Computed values

r2SCAN+rVV10 gives Ba6AsP2 [C2/m] a ΔE_hull of 30 meV atom⁻¹, a cohesive energy of the solid of 3.67 eV/atom, a Fermi-level density of states of 0.10 per eV per atom, an unenhanced Sommerfeld coefficient γ of 2.07 mJ/(mol K²) and a mass density of 3.61 g/cc.
r2SCAN+rVV10 predicts that Tl2PtCl6 (thallous chloroplatinate) [Fm-3m] has a vib. entropy (50 K) of 84.6 J/(mol K), a vib. entropy (100 K) of 171.9 J/(mol K), a vib. entropy (200 K) of 295.2 J/(mol K), a vib. entropy (298 K) of 376.2 J/(mol K), a vib. entropy (600 K) of 528.3 J/(mol K) and a vib. entropy (1000 K) of 641.7 J/(mol K).
r2SCAN gives Na2Er2B2TeO10 [P21/c] a C_V,m at 50 K of 48 J/(mol K), a C_V,m at 100 K of 129 J/(mol K), a C_V,m at 200 K of 236 J/(mol K), a C_V,m at 298 K of 296 J/(mol K), a C_V,m at 600 K of 374 J/(mol K) and a C_V,m at 1000 K of 403 J/(mol K).
r2SCAN+rVV10 gives Y3In3TiTe8 [R-3m] a ΔE_hull of 60 meV atom⁻¹, a cohesive energy of the solid of 4.11 eV/atom, a Fermi-level density of states of 0.13 per eV per atom, an unenhanced Sommerfeld coefficient γ of 4.5 mJ/(mol K²), a mass density of 5.61 g/cc and a spin-orbit-corrected formation energy per atom of -1.037 eV/atom.